DFT results

HSE06 with spin-orbit coupling where it matters, averaged at 300 K, over all directions gives Be₂(NH₃)B₂N₂F₄ (P3) (carriers: holes) a mean hole mass in HSE06 of 0.95 mₑ.

HSE06 with spin-orbit coupling where it matters, averaged at 300 K, over all directions gives BSb (F-43m) a mean hole mass in HSE06 of 0.32 mₑ.

HSE06 with spin-orbit coupling where it matters, averaged at 300 K, over all directions gives CuPt-type InGaP₂ a mean hole mass in HSE06 of 0.47 mₑ.